DFT results

[DFT (PBEsol)] Sc3InY2N6 in Pmmm: volume of the unit cell = 150.4 Å³, number of formula units Z = 1
[r²SCAN0] CdCl2-type CoCl2: volume of the unit cell (hexagonal axes) = 198.8 Å³, number of atoms in the cell = 9
[r2SCAN meta-GGA] Na3NbS2Se2 in Cmm2: volume of the unit cell (Z = 2) = 685.4 Å³
[BEEF-vdW] Ga3AsN2 in I-4m2: volume of the unit cell (12 atoms) = 184.2 Å³